Calculated properties

Formula	Space group	Method	Result
Hf2TaMoS8	P3m1	DFT-LDA	cell volume 225.3 Å³; number of atoms in the cell 12; volume per atom 18.78 Å³
orthorhombic K₂GeAs₂	Ibam	r2SCAN meta-GGA	cell volume 617.8 Å³; number of atoms in the cell 20
CaMnBr4	C2/m	r2SCAN+U+rVV10	cell volume (12 atoms) 353.6 Å³
tetragonal SnBiSbTe₄	I4̄m2	r2SCAN meta-GGA	cell volume (Z = 2) 487.6 Å³
trigonal YTiCdSi₂	P3m1	DFT (PBEsol)	cell volume (5 atoms) 103.2 Å³; volume per atom 20.65 Å³
orthorhombic Bi₄Tc₃O₁₂	Aea2	HSE06 hybrid DFT	cell volume (Z = 4) 1015 Å³
tetragonal AgAuF₄	I4/mcm	r2SCAN+rVV10	cell volume (24 atoms) 343.7 Å³
tetragonal Au₂LiPO₄	I4̄	r2SCAN+D4	cell volume 196.0 Å³; number of formula units Z 2; volume per atom 12.25 Å³
Y2C2Te	C2/m	r2SCAN+rVV10	cell volume (10 atoms) 197.1 Å³
tetragonal Y₂TaMnSi₂	P4̄m2	r2SCAN meta-GGA	cell volume (Z = 1) 119.1 Å³; volume per atom 19.85 Å³
rhombohedral ordered In₀.₅Ga₀.₅P	R3̄m	PET-OMAD-S (machine-learned potential)	cell volume (hexagonal axes, 12 atoms) 220.2 Å³; volume per atom 18.35 Å³
LaYSeS	R3m	DFT-LDA	cell volume (hexagonal axes) 277.7 Å³; number of atoms in the cell 12
C4H9N	P21/c	r2SCAN+D3(BJ)	cell volume (Z = 4) 419.0 Å³
monoclinic LiAl(CN₂)₂	C2/m	r2SCAN+rVV10	cell volume (16 atoms) 154.2 Å³; volume per atom 9.640 Å³
hexagonal ThHfPd₆	P6₃/mmc	r2SCAN meta-GGA	cell volume 274.4 Å³; number of formula units Z 2
cubic LiCo₂Sn	Fm3̄m	MACE-MPA-0 (machine-learned potential)	cell volume 211.7 Å³; number of atoms in the cell 16
Cu(IO3)2	P21	r2SCAN+U	cell volume 264.4 Å³; number of atoms in the cell 18
tetragonal Pd₄Sn	I4/m	DFT (PBE)	cell volume 162.0 Å³; number of atoms in the cell 10
bromellite (BeO)	-	r2SCAN meta-GGA	cell volume 27.40 Å³; number of formula units Z 2
orthorhombic CoSb₂	Pnnm	DFT (PBEsol)	cell volume 117.5 Å³; number of formula units Z 2
tetragonal Sc₂Tc	I4/mmm	DFT (PBEsol)	cell volume 116.3 Å³; number of formula units Z 2; volume per atom 19.39 Å³
Ta6NbAl	Pmn21	r2SCAN meta-GGA	cell volume 286.1 Å³; number of formula units Z 2
cubic ScPd₆Cu	Fm3̄m	r2SCAN meta-GGA	cell volume (Z = 4) 479.0 Å³; volume per atom 14.97 Å³
Co2AlB2	Cmmm	r2SCAN meta-GGA	cell volume 88.40 Å³; number of atoms in the cell 10
Bi24WSb7Te48	Cm	r2SCAN+rVV10	cell volume (Z = 2) 5683 Å³
monoclinic Fr₂TaOF₅	P2₁/m	r2SCAN+rVV10	cell volume 353.7 Å³; number of atoms in the cell 18
tetragonal Mn₃NiPd₂	P4/mmm	DFT (PBE)	cell volume 82.20 Å³; number of atoms in the cell 6
monoclinic NaSnClF₂	P2₁/m	r2SCAN meta-GGA	cell volume (Z = 2) 191.4 Å³
monoclinic AgAu₃As₄O₁₂	C2	DFT (PBE)	cell volume (Z = 2) 857.2 Å³; volume per atom 21.43 Å³
monoclinic K₂Cd₂PuTe₄	C2/m	r2SCAN+rVV10	cell volume 617.6 Å³; number of formula units Z 2
orthorhombic RhPS	Pca2₁	r2SCAN+rVV10	cell volume (Z = 4) 180.5 Å³
hexagonal ScRe₆Ge₆	P6/mmm	MACE-MPA-0 (machine-learned potential)	cell volume (13 atoms) 207.9 Å³